{"formula": "La2Pd4Al3", "sg": "Cmce", "xc": "r2SCAN+rVV10", "cell volume (36 atoms) [Å³]": 685.8}
{"formula": "As2 Pt1", "sg": "Pa-3, No. 205", "xc": "GGA-PBE", "cell volume [Å³]": 222.3, "number of atoms in the cell": 12}
{"formula": "Hf1 N1 W2", "sg": "I4/mmm, No. 139", "xc": "r²SCAN", "cell volume [Å³]": 332.4, "number of atoms in the cell": 24, "volume per atom [Å³]": 13.85}
{"formula": "Ba1 H1 O2 V1", "sg": "P4/mmm, No. 123", "xc": "SOGGA", "cell volume (Z = 1) [Å³]": 59.91}
{"formula": "ordered Li2Hf0.5Ti0.5O3", "sg": "C2, No. 5", "xc": "r2SCAN+U", "cell volume (24 atoms) [Å³]": 228.0}
{"formula": "TlSe-type In0.5Ga0.5Te", "xc": "HSE", "cell volume (16 atoms) [Å³]": 491.0, "volume per atom [Å³]": 30.68}
{"formula": "K2 O7 S2", "sg": "C2/c, No. 15", "xc": "r²SCAN", "cell volume [Å³]": 653.8, "number of atoms in the cell": 44}
{"formula": "Hf2 Rh3 Y1", "sg": "P4/mmm, No. 123", "xc": "GGA-PBEsol", "cell volume [Å³]": 107.1, "number of formula units Z": 1}
{"formula": "Gd1 In1 S2", "sg": "R-3m, No. 166", "xc": "GGA-PBEsol", "cell volume (hexagonal axes) [Å³]": 299.9, "number of atoms in the cell": 12}
{"formula": "rutile TiO2", "xc": "RPBE", "cell volume (6 atoms) [Å³]": 65.46}
{"formula": "RhSbS3", "sg": "P21/m", "xc": "r2SCAN+D3(BJ)", "cell volume (10 atoms) [Å³]": 204.7}
{"formula": "Nb1 S4 Se4 W3", "sg": "Imm2, No. 44", "xc": "r2SCAN+D3(BJ)", "cell volume [Å³]": 470.6, "number of atoms in the cell": 24}
{"formula": "Ba2Pt", "sg": "P42/mnm", "xc": "r²SCAN", "cell volume (6 atoms) [Å³]": 262.0}
{"formula": "Al2 Fe1 O6 Ru1", "sg": "C2/m, No. 12", "xc": "GGA-PBE", "cell volume [Å³]": 242.2, "number of atoms in the cell": 20, "volume per atom [Å³]": 12.11}
{"formula": "Mg2Hg4TeSe5", "sg": "Cm", "xc": "GGA-PBEsol", "cell volume (24 atoms) [Å³]": 693.4, "volume per atom [Å³]": 28.89}
{"formula": "Ag1 Na2", "sg": "I4/mcm, No. 140", "xc": "r²SCAN", "cell volume [Å³]": 318.6, "number of atoms in the cell": 12}